Compound	Space group	Method	Constant-volume heat capacity C_V at 298 K (MLIP, harmonic approximation) [J/(mol K)]
orthorhombic Y2Te2S	No. 63	PET-MAD, harmonic, at constant volume, on a structure that the potential relaxed and DFT didn't	119.5
hexagonal ZrI2	No. 194	a learned potential, harmonic, at constant volume, on a structure that the potential relaxed and DFT didn't	71.7
tetragonal SrMg3In	No. 129	a learned potential, harmonic, at constant volume, without any electrons' part, on a structure that the potential relaxed and DFT didn't	119.0
trigonal BaMn3S4	No. 152	PET-OMat, harmonic, at constant volume, on a structure that the potential relaxed and DFT didn't	186.4